TaS₃ (No. 12) was studied in r2SCAN+rVV10, where its C_abs/V of a small sphere in water (400–700 nm) equals 4.7 μm²/μm³ and its C_abs/V of a small sphere in water (700–1350 nm) equals 4.0 μm²/μm³.
ZnNi₃B₄O₁₀ (No. 1) was studied in r2SCAN+U, where its phonon mean free path at 50% cumulative lattice thermal conductivity at 300 K (BTE, r2SCAN+U) equals 25.0 nm and its four-phonon contribution to the total scattering rate of heat-carrying phonons at 300 K (BTE, r2SCAN+U) equals 15.0 %.
HfTaMoO₆ (No. 163) was studied in r2SCAN+U, where its Néel temperature T_N equals 21 K, its magnetic transition temperature (MFA) equals 28 K, its Θ_CW equals -16 K, its total magnon bandwidth W_mag equals 5.3 meV, its fastest spin-wave speed equals 2.5 km/s and its minimum magnon velocity v_min equals 1.7 km/s.
SrCuSn₂ (No. 63) was studied in r2SCAN meta-GGA, where its rms Fermi velocity equals 0.80 ×10⁶ m/s, its ω_log equals 8.6 meV, its λ-weighted rms phonon frequency √⟨ω²⟩ equals 11 meV, its Eliashberg function moment 2∫ω α²F(ω) dω equals 54 meV², its phonon energy at 50% of the integrated e-ph coupling strength λ equals 8.5 meV and its ħω_max equals 25 meV.